Calculated properties

LaNi3Ir2 in Cmmm by r2SCAN => energy above the convex hull 14 meV/atom, atomization energy per atom 5.75 eV atom⁻¹, DOS(E_F) 0.81 per eV per atom, bare Sommerfeld coefficient 11.52 mJ/(mol K²), crystal density 12.58 g/cc, SOC-corrected formation energy -0.397 eV atom⁻¹
In3Bi in P4/mmm by r²SCAN+rVV10 => energy above the convex hull 60 meV/atom, atomization energy per atom 2.58 eV atom⁻¹, DOS(E_F) 0.51 per eV per atom, bare Sommerfeld coefficient 4.84 mJ/(mol K²), crystal density 8.30 g/cc, SOC-corrected formation energy 0.036 eV atom⁻¹
BaCuSnAs2 in C2/m by r²SCAN+rVV10 => energy above the convex hull 75 meV/atom, atomization energy per atom 3.76 eV atom⁻¹, DOS(E_F) 0.43 per eV per atom, bare Sommerfeld coefficient 5.10 mJ/(mol K²), crystal density 6.24 g/cc, SOC-corrected formation energy -0.572 eV atom⁻¹
Ti3AgC in Cmcm by r2SCAN => energy above the convex hull 56 meV/atom, atomization energy per atom 5.33 eV atom⁻¹, DOS(E_F) 0.78 per eV per atom, bare Sommerfeld coefficient 9.20 mJ/(mol K²), crystal density 5.93 g/cc
Rb8Au2HgO in P-1 by r2SCAN => energy above the convex hull 58 meV/atom, atomization energy per atom 1.72 eV atom⁻¹, DOS(E_F) 0.35 per eV per atom, bare Sommerfeld coefficient 10.0 mJ/(mol K²), crystal density 3.82 g/cc, SOC-corrected formation energy -0.369 eV atom⁻¹
Pd3In2 in P63/mmc by r2SCAN => energy above the convex hull 27 meV/atom, atomization energy per atom 3.98 eV atom⁻¹, DOS(E_F) 0.26 per eV per atom, bare Sommerfeld coefficient 3.05 mJ/(mol K²), crystal density 9.78 g/cc
TiZnIn in P63/mmc by r2SCAN => energy above the convex hull 99 meV/atom, atomization energy per atom 3.03 eV atom⁻¹, DOS(E_F) 0.26 per eV per atom, bare Sommerfeld coefficient 1.86 mJ/(mol K²), crystal density 7.15 g/cc
SrMg5Au3 in Cmcm by r2SCAN => energy above the convex hull 55 meV/atom, atomization energy per atom 2.81 eV atom⁻¹, DOS(E_F) 0.43 per eV per atom, bare Sommerfeld coefficient 9.00 mJ/(mol K²), crystal density 6.44 g/cc, SOC-corrected formation energy -0.532 eV atom⁻¹
La8P4Se3 in C2/m by r²SCAN+rVV10 => energy above the convex hull 45 meV/atom, atomization energy per atom 5.65 eV atom⁻¹, DOS(E_F) 0.53 per eV per atom, bare Sommerfeld coefficient 18.8 mJ/(mol K²), crystal density 5.55 g/cc
Sr2Ga3Ge4 in Cmce by r2SCAN => energy above the convex hull 136 meV/atom, atomization energy per atom 3.39 eV atom⁻¹, DOS(E_F) 0.32 per eV per atom, bare Sommerfeld coefficient 6.84 mJ/(mol K²), crystal density 5.78 g/cc
CoRu3 in P63/mmc by r2SCAN => energy above the convex hull 128 meV/atom, atomization energy per atom 5.78 eV atom⁻¹, DOS(E_F) 0.99 per eV per atom, bare Sommerfeld coefficient 9.36 mJ/(mol K²), crystal density 11.77 g/cc
TlMnUS3 in Cmcm by r2SCAN => energy above the convex hull 47 meV/atom, atomization energy per atom 4.54 eV atom⁻¹, DOS(E_F) 0.22 per eV per atom, bare Sommerfeld coefficient 3.06 mJ/(mol K²), crystal density 6.43 g/cc, SOC-corrected formation energy -1.232 eV atom⁻¹